DFT (r2SCAN) run on PaTc2Si2 (protactinium technetium silicide) (I4/mmm, no. 139) finished: conventional cell volume = 169.1 Å³, number of formula units Z = 2
DFT (r2SCAN) run on intermetallic La4MgNi2 (Cc, no. 9) finished: conventional cell volume = 771.4 Å³, number of formula units Z = 4
hybrid DFT (HSE06) run on ZrSnO4 (P2/c) finished: conventional cell volume (12 atoms) = 145.7 Å³
DFT (r2SCAN) run on ScTlS2 (scandium thallium sulfide) (R-3m, no. 166) finished: conventional cell volume (hexagonal axes) = 279.8 Å³, number of atoms in the cell = 12
DFT (PBEsol) run on ZrCr6Ge6 (zirconium chromium germanide) (P6/mmm, no. 191) finished: conventional cell volume = 176.6 Å³, number of atoms in the cell = 13
rev-vdW-DF2 run on rock-salt HfN finished: conventional cell volume = 92.60 Å³, number of atoms in the cell = 8, volume per atom = 11.58 Å³
r2SCAN+rVV10 run on AgMg2InS4 (silver magnesium indium sulfide) (Cmmm, no. 65) finished: conventional cell volume (16 atoms) = 299.0 Å³
r2SCAN+rVV10 run on LiN3 (lithium nitride) (C2/m, no. 12) finished: conventional cell volume = 83.28 Å³, number of atoms in the cell = 8
SevenNet-l3i5 (machine-learned potential) run on HfPdSi (hafnium palladium silicide) (Pnma, no. 62) finished: conventional cell volume (Z = 4) = 195.7 Å³
DFT (r2SCAN) run on Ti3BeB5 (R32) finished: conventional cell volume (hexagonal axes) = 239.5 Å³, number of formula units Z = 3, volume per atom = 8.870 Å³
r2SCANh run on Al7Ga16In8LaO48 (C2, no. 5) finished: conventional cell volume = 1797 Å³, number of formula units Z = 2, volume per atom = 11.23 Å³
MACE-MPA-0 (machine-learned potential) run on Al2Ti8C3N3 (P-3m1, no. 164) finished: conventional cell volume = 187.5 Å³, number of atoms in the cell = 16, volume per atom = 11.72 Å³